Simulation summary

Formula, Symmetry, Case, Theory, Remark, Result
MnGeN2, P63/mmc, on the lattice of CoGeN2, r2SCAN, -, net moment 0.7 μB/atom
Ni3O8Sb2, Cm, -, r2SCAN+U, -, bulk modulus 56 GPa
silver gallium selenide AgGa2Se4, P-42m, -, r2SCAN+rVV10, -, reflectance (450 nm) 19 %; reflectance (550 nm) 15 %; reflectance (633 nm) 14 %; reflectance (650 nm) 14 %
vanadium chromium boride V3CrB4, Pmm2, -, r2SCAN, -, width of hyperbolic range 0.00 eV; mean interband ε2 from 800 to 2500 nm 38
NbSe2 contact to 1L-ZrNCl, -, -, r2SCAN+rVV10, -, unrelaxed work of separation 0.235 J/m²; spacing 3.37 Å; work function of the contact 5.78 eV; change of vacuum level on adding the sheet -0.138 eV
C2Hf3N2Zr, P4mm, -, BEEF-vdW, -, density of states within about 0.2 eV of the Fermi level 0.201 states/eV per atom
TiSn3SSe7, Pm, -, MGGAC, doubtful: so small a gap may close between the k-points, median energy of the optical transitions 4.300 eV
yttrium copper gallium silicide YCu2GaSi, I4mm, -, r2SCAN, -, field gradient Vzz (Ga) 0.66 ×10²¹ V/m²; field gradient's asymmetry (Ga) 0.00; quadrupole coupling size (Ga) 2.74 MHz; highest NQR line (Ga) 1.37 MHz; field gradient Vzz (Si) 2.11 ×10²¹ V/m²; field gradient's asymmetry (Si) 0.00
InSn3Te4, P4/mmm, -, r2SCAN+rVV10, -, net moment 0.0 μB/atom
intermetallic BaPdCuGa, R3m, "biaxially strained by +3% in the (0001) plane, cell otherwise fixed", PET-OMAD-S (machine-learned potential), -, lowest optical phonon at the zone centre (negative if imaginary) 42.04 cm⁻¹
erbium cobalt carbide ErCoC2, Amm2, -, r2SCAN, -, rms displacement along one axis at 298 K (Er) 0.063 Å; rms displacement along one axis at 298 K (Co) 0.062 Å; rms displacement along one axis at 298 K (C) 0.068 Å
K6OS6Si2, P21/c, -, HSE06, -, computed least direct gap 4.33 eV
hafnium tungsten oxide HfW2O8, P-3m1, "2D sheet, N = 2 layers", TASK, -, surface electron affinity 4.7 eV
C21H16N2, P-1, -, r2SCAN+rVV10 shifted to the HSE06 gap, -, refractive index at 589 nm (at 12° from a) 1.74; refractive index at 589 nm (at 39° from b) 1.86; refractive index at 589 nm (at 31° from c) 1.95
As3Bi4Ga2In5, R3m, -, PBEsol, -, elastic constant C33 79.15 GPa; elastic constant C44 15.90 GPa; Poisson's ratio (Hill average) 0.321; longitudinal speed of sound in a polycrystal 3.185 km/s; transverse speed of sound in a polycrystal 1.637 km/s; elastic Debye temperature 172.1 K
intermetallic CoSn3, I41/acd, -, r2SCAN, -, volume 21 Å³/atom
C9H11Br2NO5, P-1, -, r2SCAN + SOC, -, valence spin splitting 0.00 meV; valence spin splitting coefficient α 0.00 eV Å; conduction spin splitting 0.00 meV; conduction spin splitting coefficient α 0.00 eV Å
yttrium americium nitride YAmN2, R-3m, -, r2SCAN, -, absorption of a small sphere in water (400 to 700 nm) 16 μm²/μm³; absorption of a small sphere in water (700 to 1350 nm) 12 μm²/μm³
In0.208Lu1.792O3, Ia-3, random alloy, r2SCAN, -, mixing energy 9.1 meV/atom; interaction parameter 0.243 eV per shared site; density 9.26 g/cm³; volume above Vegard's law 0.1 %
Sr(111) on W2B(101) (CuAl2 structure), -, -, r2SCAN+rVV10, -, work of separation 2.44 J/m²; work of adhesion (at most twice the metal's surface energy) 0.86 J/m²; contact angle 0 degrees; spacing 2.39 Å
(102)-oriented intermetallic Ba5Au2In surface, I4/mcm, "outermost layer Au, subsurface Ba", r2SCAN, -, surface energy 0.4 J/m2
Y6GeC2S3, C2/m, -, r2SCAN, -, interband ε2 (3 eV) 5.6; interband ε2 (5 eV) 6.8
BaF10Te2, C2/c, -, r2SCAN+rVV10, -, hole mass (at 27° from the normal to the ab plane) 1.5 m_e; hole mass (along b) 6.0 m_e; hole mass (at 3° from [10−1]) 19 m_e
Cu2SbCl6, C2, -, r2SCAN+U+rVV10, -, nearest neighbours (Cu–Cl) 2.17 Å; nearest neighbours (Sb–Cl) 2.44 Å